Simulation summary

compound & symmetry & method & result \\
\hline
AsS & Pbcn & r²SCAN+rVV10 shifted to the HSE06 gap & theoretical absorption onset relative to the band gap 0.16 eV; direct-transition absorption onset at α = 10 × 10⁴ cm⁻¹ 2.48 eV; direct-transition absorption coefficient α(589 nm) 2.4 per μm; theoretical maximum power conversion efficiency of a 0.5 μm thick solar cell from direct absorption 26.6 % \\
K3SrF7 & Cm & r²SCAN shifted to the HSE06 gap & theoretical absorption onset relative to the band gap 0.17 eV; direct-transition absorption onset at α = 10 × 10⁴ cm⁻¹ 4.70 eV; direct-transition absorption coefficient α(589 nm) 0.00 per μm; theoretical maximum power conversion efficiency of a 0.5 μm thick solar cell from direct absorption 5.7 % \\
Li2PbThS4 & P2/m & r²SCAN shifted to the HSE06 gap & theoretical absorption onset relative to the band gap 1.02 eV; direct-transition absorption onset at α = 10 × 10⁴ cm⁻¹ 3.63 eV; direct-transition absorption coefficient α(589 nm) 0.00 per μm; theoretical maximum power conversion efficiency of a 0.5 μm thick solar cell from direct absorption 3.2 % \\
NbSeS & R3m & r²SCAN+rVV10 shifted to the HSE06 gap & theoretical absorption onset relative to the band gap 0.09 eV; direct-transition absorption onset at α = 10 × 10⁴ cm⁻¹ 0.73 eV; direct-transition absorption coefficient α(589 nm) 12 per μm; theoretical maximum power conversion efficiency of a 0.5 μm thick solar cell from direct absorption 18.8 % \\
IrSe2F & C2/m & r²SCAN shifted to the HSE06 gap & theoretical absorption onset relative to the band gap 0.31 eV; direct-transition absorption onset at α = 10 × 10⁴ cm⁻¹ 1.96 eV; theoretical maximum power conversion efficiency of a 0.5 μm thick solar cell from direct absorption 23.6 % \\
Rb2AgInAs2 & Ibam & r²SCAN+rVV10 shifted to the HSE06 gap & theoretical absorption onset relative to the band gap 0.10 eV; direct-transition absorption onset at α = 10 × 10⁴ cm⁻¹ 2.00 eV; direct-transition absorption coefficient α(589 nm) 15 per μm; theoretical maximum power conversion efficiency of a 0.5 μm thick solar cell from direct absorption 25.4 % \\
AgHg2O2(NO3) & Pnma & r²SCAN+rVV10 shifted to the HSE06 gap & theoretical absorption onset relative to the band gap 0.28 eV; direct-transition absorption onset at α = 10 × 10⁴ cm⁻¹ 3.57 eV; direct-transition absorption coefficient α(589 nm) 0.71 per μm; theoretical maximum power conversion efficiency of a 0.5 μm thick solar cell from direct absorption 15.9 % \\
Na3YBi2Se6 & C2/m & r²SCAN+rVV10 shifted to the HSE06 gap & theoretical absorption onset relative to the band gap 0.49 eV; direct-transition absorption onset at α = 10 × 10⁴ cm⁻¹ 2.97 eV; direct-transition absorption coefficient α(589 nm) 0.00 per μm; theoretical maximum power conversion efficiency of a 0.5 μm thick solar cell from direct absorption 5.8 % \\
Ca3CdON2 & P4/mmm & r²SCAN shifted to the HSE06 gap & theoretical absorption onset relative to the band gap 1.55 eV; direct-transition absorption onset at α = 10 × 10⁴ cm⁻¹ 2.92 eV; direct-transition absorption coefficient α(589 nm) 0.29 per μm; theoretical maximum power conversion efficiency of a 0.5 μm thick solar cell from direct absorption 3.7 % \\
MgPdPt2O6 & Cmmm & r²SCAN shifted to the HSE06 gap & theoretical absorption onset relative to the band gap 0.27 eV; direct-transition absorption onset at α = 10 × 10⁴ cm⁻¹ 2.73 eV; direct-transition absorption coefficient α(589 nm) 0.00 per μm; theoretical maximum power conversion efficiency of a 0.5 μm thick solar cell from direct absorption 12.3 % \\
Ba3CdRuO6 & R-3c & r²SCAN shifted to the HSE06 gap & theoretical absorption onset relative to the band gap 0.13 eV; direct-transition absorption onset at α = 10 × 10⁴ cm⁻¹ 2.08 eV; theoretical maximum power conversion efficiency of a 0.5 μm thick solar cell from direct absorption 15.3 % \\
Chevrel-phase MgMo3Se4 & P-1 & r²SCAN shifted to the HSE06 gap & theoretical absorption onset relative to the band gap 0.13 eV; direct-transition absorption onset at α = 10 × 10⁴ cm⁻¹ 2.14 eV; direct-transition absorption coefficient α(589 nm) 6.8 per μm; theoretical maximum power conversion efficiency of a 0.5 μm thick solar cell from direct absorption 19.9 % \\